Na$_2$SnCSiO$_7$ (No. 11)
functional: GGA-PBEsol
unit cell volume: 320.0 Å³
number of formula units Z: 2
volume per atom: 13.33 Å³

Pb2SrS3 (P-3m1)
functional: DFT-LDA
cell volume (6 atoms): 152.9 Å³
volume per atom: 25.49 Å³

fcc metallic lead
functional: MACE-MPA-0 (machine-learned potential)
unit cell volume: 125.1 Å³
number of atoms in the cell: 4

MnNi$_3$ (No. 221)
functional: MACE-MPA-0 (machine-learned potential)
volume of the conventional unit cell (4 atoms): 45.77 Å³
volume per atom: 11.44 Å³

Zr4SnAsN2 (P-6m2)
functional: r2SCAN meta-GGA
conventional cell volume (Z = 1): 133.1 Å³

SnPSe$_3$ (No. 12)
functional: optB88-vdW
cell volume V (20 atoms): 589.1 Å³

cubic perovskite barium tin oxide
functional: MACE-MPA-0 (machine-learned potential)
volume of the conventional unit cell: 73.25 Å³
number of atoms in the cell: 5

YAu$_2$Ga$_2$ (No. 139)
functional: DFT-LDA
volume of the unit cell (Z = 2): 189.3 Å³

RbCrSe$_2$O$_8$ (No. 164)
functional: PBE+U
volume of the unit cell: 214.1 Å³
number of atoms in the cell: 12

B$_6$AsP$_5$ (No. 157)
functional: r2SCAN meta-GGA
unit cell volume (Z = 1): 143.8 Å³
volume per atom: 11.98 Å³

Sr$_2$PtO$_2$S$_2$ (No. 44)
functional: PET-OMat-S (machine-learned potential)
unit-cell volume (Z = 2): 268.2 Å³
volume per atom: 19.16 Å³

TaWRu$_4$ (No. 65)
functional: PET-OMat-S (machine-learned potential)
unit-cell volume (Z = 2): 184.8 Å³
volume per atom: 15.40 Å³

Ru$_4$Zn$_2$Si$_3$ (No. 139)
functional: r2SCAN meta-GGA
unit cell volume: 689.6 Å³
number of atoms in the cell: 54

ErIr₃B₂ (erbium iridium boride) (P6/mmm, No. 191)
functional: r2SCAN meta-GGA
volume of the conventional unit cell (Z = 1): 79.44 Å³

LiMn2O2(AsO4) (P-1)
functional: r2SCAN+U
unit-cell volume (20 atoms): 217.2 Å³

GaAl$_2$As$_3$ (No. 44)
functional: GGA-PBE
unit-cell volume: 283.4 Å³
number of atoms in the cell: 12
volume per atom: 23.62 Å³

Ta$_3$MnRu$_4$ (No. 123)
functional: r2SCAN meta-GGA
unit-cell volume (Z = 1): 122.2 Å³

Au2ZnSb (R-3m)
functional: r2SCAN meta-GGA
cell volume V (hexagonal axes): 241.9 Å³
number of atoms in the cell: 12

rock-salt yttrium monoselenide
functional: GGA-PBE
unit-cell volume: 192.1 Å³
number of atoms in the cell: 8

SrPb4 (I4/mmm)
functional: GGA-PBEsol
volume of the conventional unit cell (10 atoms): 344.7 Å³
volume per atom: 34.47 Å³

Rb$_2$BaPt$_2$(CN)$_8$ (No. 123)
functional: HSE06 hybrid DFT
cell volume V (21 atoms): 441.2 Å³

Ta (P6/mmm)
functional: r2SCAN meta-GGA
volume of the conventional unit cell (7 atoms): 130.5 Å³

GaAlS3 (Cmc21)
functional: r2SCAN+D3(BJ)
conventional cell volume (20 atoms): 389.3 Å³
volume per atom: 19.46 Å³

ZrNb$_3$C$_4$ (No. 166)
functional: r2SCAN meta-GGA
volume of the unit cell (hexagonal axes): 279.8 Å³
number of formula units Z: 3
volume per atom: 11.66 Å³